{"formula": "Ba3Ag2S4", "sg": "C2/m, no. 12", "xc": "r2SCAN+rVV10", "per-axis rms displacement of Ag atoms from equilibrium at 298 K [Å]": 0.144, "per-axis rms displacement of Ba atoms from equilibrium at 298 K [Å]": 0.103, "per-axis rms displacement of S atoms from equilibrium at 298 K [Å]": 0.104}
{"formula": "BiMgIrO6", "sg": "P-31c, no. 163", "xc": "r²SCAN", "per-axis rms displacement of Bi atoms from equilibrium at 298 K [Å]": 0.075, "per-axis rms displacement of Mg atoms from equilibrium at 298 K [Å]": 0.084, "per-axis rms displacement of Ir atoms from equilibrium at 298 K [Å]": 0.058, "per-axis rms displacement of O atoms from equilibrium at 298 K [Å]": 0.080}
{"formula": "LaCoTeO6", "sg": "P312, no. 149", "xc": "r2SCAN+U", "per-axis rms displacement of La atoms from equilibrium at 298 K [Å]": 0.076, "per-axis rms displacement of Co atoms from equilibrium at 298 K [Å]": 0.061, "per-axis rms displacement of Te atoms from equilibrium at 298 K [Å]": 0.058, "per-axis rms displacement of O atoms from equilibrium at 298 K [Å]": 0.083}
{"formula": "Na6MnO4", "sg": "P63mc, no. 186", "xc": "r2SCAN+U", "per-axis rms displacement of Na atoms from equilibrium at 298 K [Å]": 0.125, "per-axis rms displacement of Mn atoms from equilibrium at 298 K [Å]": 0.090, "per-axis rms displacement of O atoms from equilibrium at 298 K [Å]": 0.111}
{"formula": "Ba5OS4", "sg": "I4, no. 79", "xc": "r2SCAN+rVV10", "per-axis rms displacement of Ba atoms from equilibrium at 298 K [Å]": 0.110, "per-axis rms displacement of O atoms from equilibrium at 298 K [Å]": 0.151, "per-axis rms displacement of S atoms from equilibrium at 298 K [Å]": 0.107}
{"formula": "MgGa2Te4", "sg": "P-42m", "xc": "r2SCAN+rVV10", "per-axis rms displacement of Mg atoms from equilibrium at 298 K [Å]": 0.131, "per-axis rms displacement of Ga atoms from equilibrium at 298 K [Å]": 0.124, "per-axis rms displacement of Te atoms from equilibrium at 298 K [Å]": 0.122}
{"formula": "scheelite-type HfGeO4", "xc": "r²SCAN", "per-axis rms displacement of Hf atoms from equilibrium at 298 K [Å]": 0.052, "per-axis rms displacement of Ge atoms from equilibrium at 298 K [Å]": 0.055, "per-axis rms displacement of O atoms from equilibrium at 298 K [Å]": 0.069}
{"formula": "Y2MoO6", "sg": "I41/acd, no. 142", "xc": "r²SCAN", "per-axis rms displacement of Y atoms from equilibrium at 298 K [Å]": 0.069, "per-axis rms displacement of Mo atoms from equilibrium at 298 K [Å]": 0.088, "per-axis rms displacement of O atoms from equilibrium at 298 K [Å]": 0.097}
{"formula": "BiScO3", "sg": "Pnma, no. 62", "xc": "r²SCAN", "per-axis rms displacement of Bi atoms from equilibrium at 298 K [Å]": 0.084, "per-axis rms displacement of Sc atoms from equilibrium at 298 K [Å]": 0.069, "per-axis rms displacement of O atoms from equilibrium at 298 K [Å]": 0.091}
{"formula": "NiCrF6", "sg": "R-3, no. 148", "xc": "r2SCAN+U", "per-axis rms displacement of Ni atoms from equilibrium at 298 K [Å]": 0.080, "per-axis rms displacement of Cr atoms from equilibrium at 298 K [Å]": 0.073, "per-axis rms displacement of F atoms from equilibrium at 298 K [Å]": 0.105}
{"formula": "beta-CoSO4", "xc": "r2SCAN+U", "per-axis rms displacement of Co atoms from equilibrium at 298 K [Å]": 0.089, "per-axis rms displacement of S atoms from equilibrium at 298 K [Å]": 0.071, "per-axis rms displacement of O atoms from equilibrium at 298 K [Å]": 0.094}
{"formula": "MnS2", "sg": "P-3m1", "xc": "r2SCAN+rVV10", "per-axis rms displacement of Mn atoms from equilibrium at 298 K [Å]": 0.086, "per-axis rms displacement of S atoms from equilibrium at 298 K [Å]": 0.089}